Calculated properties

- WFe2Ba3O9 [P63mc], at 300 K: r²SCAN+U κ_lat (a axis) 2.8 W/(m K), lattice thermal conductivity along the b axis 2.8 W/(m K), phonon thermal conductivity parallel to c 2.7 W/(m K)
- MgLa3N [Cmmm]: r²SCAN+rVV10 optical absorption per unit volume of a small spherical particle in water between 400 and 700 nm 29 μm²/μm³, optical absorption per unit volume of a small spherical particle in water between 700 and 1350 nm 5.9 μm²/μm³